Calculated properties

Crystal & Symmetry & System & Functional & Net moment [μB per atom] \\
\hline
ordered Ga0.2Al0.8Sb & Imm2 & - & HSE06+D3 & 0.00 \\
LaMnC & P-1 & - & r²SCAN & 0.00 \\
CoNi2Pt6 & P-1 & - & r²SCAN & 0.68 \\
Mg5Fe2O8 & P-3m1 & - & HSE & 0.00 \\
rubidium ozonide & P21 & - & r²SCAN & 0.00 \\
Cu2InAlSe3S & P1 & - & r2SCAN+rVV10 & 0.00 \\
CoNiZnGe & F-43m & - & r²SCAN & 0.36 \\
uranium monoarsenide & R-3m & - & r²SCAN & 1.41 \\
La4Rh6O19 & I23 & - & r²SCAN & 0.28 \\
Cd2GaPN4 & I-4 & - & HSE & 0.00 \\
Ba3BiPd2O9 & C2/c & - & r²SCAN & 0.00 \\
Zr2PSe2 & R-3m & - & r2SCAN+rVV10 & 0.00 \\
Ni4Cu3 & I4/mmm & - & r²SCAN & 0.36 \\
ottemannite ditin trisulfide & Pnma & - & r2SCAN+rVV10 & 0.00 \\
CdMnH2F8 & C2/m & - & r2SCAN+U+rVV10 & 0.25 \\
HfCrRh14 & P4/mmm & - & r²SCAN & 0.00 \\
Sn2TaO6 & P-31c & - & r2SCAN+rVV10 & 0.00 \\
NaCu4S3 & R-3m & - & r²SCAN & 0.00 \\
SrNb2Sb2O9 & I4/mmm & - & HSE & 0.00 \\
NiIr4 & I4/m & - & r²SCAN & 0.24 \\
TbPtSb & F-43m & - & LDA (VWN) & 1.99 \\
Hf2Fe3Ni4 & C2/m & - & GGA-PBEsol & 0.48 \\
CaZnIrO5 & C2/c & - & r²SCAN & 0.00 \\
Hf9HgSn2 & P4/mmm & - & r²SCAN & 0.00 \\
Ca2Cu(SeO2Cl)2(SeO3)2 & P-1 & - & r2SCAN+U & 0.00 \\
CoZn2 & I41/amd & - & r²SCAN & 0.56 \\
Zr2FePd & P4/mmm & spins 120° spiral & GGA-PBEsol & 0.00 \\
Tl2UF6 & Immm & - & r2SCAN+U & 0.22 \\
AlNpF6 & Fm-3m & - & r²SCAN & 0.50 \\
dicalcium ferrite & Ima2 & - & r2SCAN+U & 0.00 \\
ZnHf2O5 & P21/c & - & r²SCAN & 0.00 \\
ordered In0.5Al0.5P & P-42c & - & r2SCAN+rVV10 & 0.00 \\